MoSSe in Pm, sheet, 2 layers by LDA => cleavage energy Ecl 0.3 J m-2
hR24-tungsten triboride by PBE => net magnetic moment μ 0.0 μB/atom
Pt2CuAg in P4/mmm by MACE-MPA-0 (machine-learned potential) => lowest zone-center optical phonon frequency (negative if imaginary) 94.26 1/cm
V2O3F in Cc by r2SCAN+U+rVV10 => largest local moment 1.28 μB, magnetic polarization J 0.57 T, unsigned degree of spin polarisation at EF 100 %, energy by which FM order is favored over the best competing order 35 meV per magnetic atom
rutile osmium dioxide by PBEsol => room-temperature resistivity 30 micro-ohm cm [lab value: resistivity = 60 μΩ cm (single crystal, 300 K, approximate)]
Hg4SeTe3 in P-4m2, tetragonal by Stillinger-Weber (force field) => volume per atom 32 Å³ per atom
ScPtZn in Cmcm, orthorhombic by PBE => mass density 9.68 g cm⁻³, formation energy with respect to competing phases -87 meV per atom, cohesive energy Ec 4.53 eV/atom, DOS at the Fermi level 0.48 per eV per atom
NbOS, 2D sheet, two layers, parallel, O over a hollow by optB86b-vdW => D(E) averaged from about 0.2 eV below to about 0.2 eV above EF 1.199 states/eV per atom
scheelite-type potassium pertechnetate in I4_1/a, tetragonal by HSE06 => theoretical direct gap Eg^dir 4.77 eV
Yb2InSn2 in P4bm by a learned potential, Reuss's bound at 300 K, on a structure that the potential relaxed and DFT didn't => Reuss-averaged bulk modulus BR at 300 K (ML potential) 40 GPa
SnSbTe in P-3m1 by r2SCAN+rVV10 => formation energy per atom -0.2 eV/atom
TaNbC2 in P4/mmm by PBEsol => (ρλ)_avg over directions 7.159 10⁻¹⁶ Ω m², bulk resistivity × MFP, basal plane 7.191 10⁻¹⁶ Ω m², ρλ figure of merit for c-axis transport 7.097 10⁻¹⁶ Ω m², Poisson's ratio νH in the Hill approximation 0.240, longitudinal sound speed in the polycrystalline material 7.371 km s⁻¹, isotropic aggregate VS 4.309 km s⁻¹
Ta3VO10 in Amm2, orthorhombic by PBEsol => theoretical smallest direct gap 1.744 eV
SrZnOTe in P6_3mc, hexagonal by HSE06 => theoretical direct gap Eg^dir 2.81 eV, mass density 5.21 g cm⁻³, formation energy with respect to competing phases 9 meV per atom
CsNbF6 in Fm-3m by HSE06 => theoretical direct gap Eg^dir 7.92 eV, mass density 2.35 g cm⁻³
Sr2Hg2Te3F2 in I-4m2, tetragonal by r²SCAN => volume per atom 28 Å³ per atom
SrO (strontium oxide) in P6_3/mmc, hexagonal by HSE06 => theoretical direct gap Eg^dir 4.84 eV, mass density 5.06 g cm⁻³, formation energy with respect to competing phases 50 meV per atom [lab value: SrO (phase not stated): smallest direct gap = 5.79 eV (2 K, at X); SrO (rock salt, Fm-3m): density = 4.99 g/cm³ (300 K, X-ray density)]
Nb2Ru3GeSi in R3m, rhombohedral, no spin by r²SCAN => mass density 8.96 g cm⁻³, cohesive energy Ec 6.27 eV/atom
InSe (indium monoselenide), 2D sheet, two layers, turned 180°, Se over a hollow by PBE+D3 => theoretical band gap Eg 1.0 eV
LaMn3Cr4O12 in P1, triclinic by r2SCAN+U => mass density 5.70 g cm⁻³, formation energy with respect to competing phases 76 meV per atom
CsWO3(OH) in P2_1, monoclinic by r²SCAN => formation energy per atom -2.0 eV/atom
WFeB in Pnma, orthorhombic by r²SCAN => current spin polarization P (maximized over direction) 10 %, maximum altermagnetic spin splitting 0.50 eV, mean altermagnetic band splitting 0.115 eV, stabilization energy of the best altermagnetic state over the best non-altermagnetic state 7.8 meV per magnetic atom
alpha-quartz silica, +2.4% biaxial strain in the (0001) plane by PBE => energy relative to the unstrained structure 3.742 meV per atom, mean biaxial stress (tension positive) 1.816 GPa
SrGe(BO3)2 in P21/c by G0W0@r2SCAN => smallest direct quasiparticle gap from G0W0 on top of r2SCAN 7.61 eV, minimum direct gap minus fundamental gap from G0W0 on top of r2SCAN 0.00 eV